{"formula": "PtAsSe4", "sg": "C2/m", "xc": "r²SCAN+rVV10", "energy above hull (E_hull) [meV per atom]": 48, "cohesion energy [eV/atom]": 3.56, "density of states at the Fermi energy [per eV per atom]": 0.43, "band-structure Sommerfeld coefficient γ_band [mJ/(mol K²)]": 6.06, "ρ [g cm⁻³]": 7.31, "E_form (SOC) [eV/atom]": -0.227}
{"formula": "NiPuAsN", "sg": "#129", "xc": "DFT-r2SCAN", "energy above hull (E_hull) [meV per atom]": 0.0, "cohesion energy [eV/atom]": 4.91, "density of states at the Fermi energy [per eV per atom]": 0.62, "band-structure Sommerfeld coefficient γ_band [mJ/(mol K²)]": 5.80, "ρ [g cm⁻³]": 10.58, "E_form (SOC) [eV/atom]": -1.038}
{"formula": "GaPtLi2", "sg": "#216", "xc": "DFT-r2SCAN", "energy above hull (E_hull) [meV per atom]": 0.0, "cohesion energy [eV/atom]": 3.61, "density of states at the Fermi energy [per eV per atom]": 0.33, "band-structure Sommerfeld coefficient γ_band [mJ/(mol K²)]": 3.08, "ρ [g cm⁻³]": 8.51, "E_form (SOC) [eV/atom]": -0.677}
{"formula": "ScNiRuSn", "sg": "F-43m", "xc": "DFT-r2SCAN", "energy above hull (E_hull) [meV per atom]": 47, "cohesion energy [eV/atom]": 5.05, "density of states at the Fermi energy [per eV per atom]": 0.38, "band-structure Sommerfeld coefficient γ_band [mJ/(mol K²)]": 3.56, "ρ [g cm⁻³]": 8.50, "E_form (SOC) [eV/atom]": -0.487}